crystal, space group, theory, result
Rh3TlSn2, P6/mmm, DFT-r2SCAN, net magnetization 0.00 μ_B/atom
CoPt2Si6, Immm, DFT-PBEsol, volume 14.6 Å3/atom